Calculated properties

* Ba<sub>4</sub>Sr<sub>2</sub>La<sub>2</sub>Co<sub>4</sub>O<sub>15</sub> [Cc, No. 9]: r2SCAN+U nearest-neighbour Co–O distance 1.81 Å, nearest-neighbour La–O distance 2.37 Å, nearest-neighbour Sr–O distance 2.46 Å, nearest-neighbour Ba–O distance 2.72 Å
* Na<sub>2</sub>CaFeO<sub>4</sub> [I-4, No. 82]: r2SCAN+U nearest-neighbour Fe–O distance 1.80 Å, nearest-neighbour Ca–O distance 2.26 Å, nearest-neighbour Na–O distance 2.28 Å
* BaSc<sub>4</sub>In<sub>5</sub> [P4/mmm, No. 123]: r2SCAN nearest-neighbour Sc–In distance 3.08 Å, nearest-neighbour Ba–In distance 3.64 Å
* V<sub>3</sub>Mn<sub>2</sub>Al<sub>2</sub> [R-3m, No. 166]: r2SCAN nearest-neighbour V–Mn distance 2.49 Å, nearest-neighbour Mn–Al distance 2.57 Å
* Rb2UTe3O12 [R-3m]: r2SCAN nearest-neighbour Te–O distance 1.93 Å, nearest-neighbour U–O distance 2.15 Å, nearest-neighbour Rb–O distance 3.18 Å
* PdAl4Ge [I41/amd]: r2SCAN nearest-neighbour Pd–Al distance 2.53 Å, nearest-neighbour Al–Ge distance 2.65 Å
* calcium silicon nitride (CaSiN<sub>2</sub>) [P2<sub>1</sub>/c, No. 14]: r2SCAN nearest-neighbour Si–N distance 1.71 Å, nearest-neighbour Ca–N distance 2.36 Å
* Y2NiPtSi4 [Amm2]: r2SCAN nearest-neighbour Ni–Si distance 2.26 Å, nearest-neighbour Pt–Si distance 2.37 Å, nearest-neighbour Y–Si distance 3.05 Å
* RbCuS<sub>4</sub> [P2<sub>1</sub>2<sub>1</sub>2<sub>1</sub>, No. 19]: r2SCAN shortest S–S bond length 2.05 Å, nearest-neighbour Cu–S distance 2.28 Å, nearest-neighbour Rb–S distance 3.35 Å
* Zr<sub>2</sub>Pt<sub>2</sub>Al [P4/mbm, No. 127]: r2SCAN nearest-neighbour Zr–Pt distance 2.68 Å, nearest-neighbour Pt–Al distance 2.87 Å
* Y<sub>2</sub>PdZn [P4/mmm, No. 123]: r2SCAN nearest-neighbour Y–Pd distance 3.03 Å, nearest-neighbour Y–Zn distance 3.08 Å
* Pb2Mo(PO4)(P2O7) [P21/c]: r2SCAN+U nearest-neighbour P–O distance 1.51 Å, nearest-neighbour Mo–O distance 2.09 Å, nearest-neighbour Pb–O distance 2.38 Å
* Nb<sub>4</sub>CuGaC<sub>2</sub> [P-6m2, No. 187]: r2SCAN nearest-neighbour Nb–C distance 2.17 Å, nearest-neighbour Nb–Cu distance 2.72 Å, nearest-neighbour Nb–Ga distance 2.83 Å
* Zr<sub>2</sub>Ti<sub>5</sub>Ni<sub>2</sub>Al [P4/mbm, No. 127]: r2SCAN nearest-neighbour Ti–Ni distance 2.43 Å, nearest-neighbour Ti–Al distance 2.77 Å, nearest-neighbour Zr–Ni distance 2.91 Å
* Sr<sub>2</sub>CuSi<sub>3</sub> [Fmmm, No. 69]: r2SCAN nearest-neighbour Cu–Si distance 2.34 Å, nearest-neighbour Sr–Si distance 3.30 Å
* YSnOS<sub>2</sub> [P4/nmm, No. 129]: r2SCAN+rVV10 nearest-neighbour Y–O distance 2.21 Å, nearest-neighbour Sn–S distance 2.41 Å
* BaZn<sub>2</sub>Ga [Amm2, No. 38]: r2SCAN shortest Zn–Zn bond length 2.50 Å, nearest-neighbour Zn–Ga distance 2.56 Å, nearest-neighbour Ba–Zn distance 3.42 Å
* CsGaGeO<sub>4</sub> [P6<sub>3</sub>, No. 173]: r2SCAN nearest-neighbour Ge–O distance 1.74 Å, nearest-neighbour Ga–O distance 1.83 Å, nearest-neighbour Cs–O distance 3.15 Å
* Rb<sub>2</sub>LiNp<sub>3</sub>S<sub>8</sub> [P1, No. 1]: r2SCAN+rVV10 nearest-neighbour Np–S distance 2.56 Å, nearest-neighbour Li–S distance 2.67 Å, nearest-neighbour Rb–S distance 3.28 Å
* Mn<sub>2</sub>Pt<sub>9</sub>Al [P4/mmm, No. 123]: r2SCAN nearest-neighbour Pt–Al distance 2.74 Å, shortest Pt–Pt bond length 2.74 Å, nearest-neighbour Mn–Pt distance 2.76 Å
* Bi<sub>2</sub>FeHfO<sub>6</sub> [P2<sub>1</sub>/c, No. 14]: r2SCAN+U nearest-neighbour Fe–O distance 2.08 Å, nearest-neighbour Hf–O distance 2.09 Å, nearest-neighbour Bi–O distance 2.23 Å
* Y<sub>5</sub>GaS<sub>5</sub> [C2/m, No. 12]: r2SCAN nearest-neighbour Y–S distance 2.73 Å, nearest-neighbour Y–Ga distance 2.79 Å
* Rb<sub>2</sub>Zn<sub>3</sub>S<sub>4</sub> [Ibam, No. 72]: r2SCAN nearest-neighbour Zn–S distance 2.32 Å, nearest-neighbour Rb–S distance 3.42 Å
* monoclinic NaTl2UI8 [P2/m]: r2SCAN+U nearest-neighbour U–I distance 2.93 Å, nearest-neighbour Na–I distance 3.14 Å, nearest-neighbour Tl–I distance 3.24 Å